Computed values

[r²SCAN + SOC] ordered Hg₀.₅Cd₀.₅Te (Pmn2₁): SOC-induced valence-band spin splitting = 0.00 meV, valence-band spin-splitting strength αv = 0.33 eV Å, CB spin splitting = 13 meV, spin-splitting coefficient αCB = 1.6 eV Å
[r²SCAN+rVV10] orthorhombic SiS₂(110)/3R-CuCrO₂(11-20) stack: ideal work of separation = 0.47 J m⁻², shortest nearest-neighbour distance across the interface = 2.46 Å, interface dipole = -0.57 eV
[r2SCAN] GaMn₅N₂ (Cmmm), (100) slab: vacuum work function = 3.90 eV
[PBEsol] Sc₂SbS (R-3m), Se_S, 1/7 substitution: density of states within about 0.4 eV of the Fermi energy = 0.455 states/eV per atom
[r2SCAN] CrScP (P-62m): electric field gradient Vzz at Sc = 1.35 ×10²¹ V/m², Sc quadrupolar asymmetry parameter ηQ = 0.27, Sc NQCC (absolute value) = 7.16 MHz, max. NQR freq. (Sc) = 1.52 MHz, electric field gradient Vzz at Cr = 2.03 ×10²¹ V/m², Cr quadrupolar asymmetry parameter ηQ = 0.62
[r²SCAN+rVV10] AlZn₂AgS₄ (I-42m), Hg_Al, 1/4 substitution (remark: doubtful): total spin magnetic moment of the cell = 0.333 μ_B, largest single-site spin moment (m_max) = 0.047 μ_B
[r²SCAN+rVV10] Cm₄Po₃S₄ (C2/m): average QTAIM charge on Cm = 1.76 e, mean Bader charge on polonium atoms = -0.72 e, mean Bader charge on sulfur atoms = -1.23 e
[r2SCAN] NiNbAs (Pnma): electric field gradient Vzz at Nb = 3.05 ×10²¹ V/m², Nb quadrupolar asymmetry parameter ηQ = 0.56, Nb NQCC (absolute value) = 23.6 MHz, max. NQR freq. (Nb) = 3.83 MHz, electric field gradient Vzz at Ni = 1.44 ×10²¹ V/m², Ni quadrupolar asymmetry parameter ηQ = 0.36